Simulation summary

According to HSE06 hybrid DFT, HfPSe in Immm has a theoretical electronic band gap Eg with SOC included of 0.00 eV.

At the HSE06 hybrid DFT level, GaIrRuSi in F-43m shows a theoretical electronic band gap Eg with SOC included of 0.00 eV.

At the r2SCAN meta-GGA level, AlBi2Ti6 in P-62m shows a theoretical electronic band gap Eg with SOC included of 0.00 eV.

At the HSE06 hybrid DFT level, a random alloy of Cd0.75Mg0.25SiAs2 in I-42d shows a theoretical electronic band gap Eg with SOC included of 1.62 eV.

At the r2SCAN meta-GGA level, Cu2Au4AlSb in R-3m shows a theoretical electronic band gap Eg with SOC included of 0.00 eV.

At the r2SCAN meta-GGA level, Au2Mg3Y in Pmc2_1 shows a theoretical electronic band gap Eg with SOC included of 0.00 eV.

According to HSE06 hybrid DFT, AsSeSn2 in I4_1/amd has a theoretical electronic band gap Eg with SOC included of 0.00 eV.

At the r2SCAN meta-GGA level, Ge2Ir2U in P4/nmm shows a theoretical electronic band gap Eg with SOC included of 0.00 eV.

According to HSE06 hybrid DFT, Cu6NbSe8V in P-42m has a theoretical electronic band gap Eg with SOC included of 1.80 eV.

At the r²SCAN+rVV10 level, GeLa6Te5 in C2/m shows a theoretical electronic band gap Eg with SOC included of 0.00 eV.

At the HSE06 hybrid DFT level, a random mixed crystal of Y1.25Sc0.75O3 in Ia-3 shows a theoretical electronic band gap Eg with SOC included of 5.78 eV and a theoretical minimum direct band gap of 5.84 eV.

At the r2SCAN meta-GGA level, Hg5Mn2 in P4/mbm shows a theoretical electronic band gap Eg with SOC included of 0.00 eV.